Q: What does DFT-r2SCAN give for In<sub>2</sub>Sc<sub>13</sub> in P-1?
A: The plasma frequency ω<sub>p</sub> is 1.22 eV, the RMS Fermi velocity is 1.25 ×10⁵ m/s, the ρλ is 44.5 ×10⁻¹⁶ Ω m², the smallest principal plasma frequency is 1.13 eV, the maximum Drude plasma frequency is 1.31 eV and the ρλ product along the best axis is 38.5 ×10⁻¹⁶ Ω m².

Q: What does DFT-r2SCAN give for Hf<sub>3</sub>Sc in P6<sub>3</sub>/mmc?
A: The plasma frequency ω<sub>p</sub> is 3.16 eV, the RMS Fermi velocity is 3.69 ×10⁵ m/s, the ρλ is 19.3 ×10⁻¹⁶ Ω m², the smallest principal plasma frequency is 3.08 eV, the maximum Drude plasma frequency is 3.31 eV and the ρλ product along the best axis is 16.5 ×10⁻¹⁶ Ω m².

Task: estimate the DFT-r2SCAN result for Cu<sub>5</sub>Sc<sub>6</sub>Ge in Immm.
Answer: plasma frequency ω<sub>p</sub> 3.63 eV, RMS Fermi velocity 3.76 ×10⁵ m/s, ρλ 14.8 ×10⁻¹⁶ Ω m², smallest principal plasma frequency 3.01 eV, maximum Drude plasma frequency 4.00 eV and ρλ product along the best axis 12.8 ×10⁻¹⁶ Ω m²

Task: estimate the r²SCAN+rVV10 result for VNb<sub>2</sub>Te<sub>4</sub>Se<sub>2</sub> in P3m1.
Answer: plasma frequency ω<sub>p</sub> 1.68 eV, RMS Fermi velocity 2.76 ×10⁵ m/s, ρλ 51.6 ×10⁻¹⁶ Ω m², smallest principal plasma frequency 1.07 eV, maximum Drude plasma frequency 1.92 eV and ρλ product along the best axis 38.5 ×10⁻¹⁶ Ω m²